Calculated properties

Na$_2$BaCdP$_2$ (space group Pmc2$_1$, No. 26)
functional: r2SCAN+rVV10
shear modulus: 16 GPa
Young's modulus: 42 GPa

cubic PbZrO$_3$ (space group Pm-3m, No. 221)
functional: DFT (PBEsol)
mean electronic relative permittivity: 6.963
long-wavelength refractive index (mean over directions): 2.639
birefringence (extraordinary less ordinary index): 0.000
experimental value: PbZrO3 (Pbam): electronic permittivity 4.8, refractive index 2.2 (at 589 nm, greatest principal value)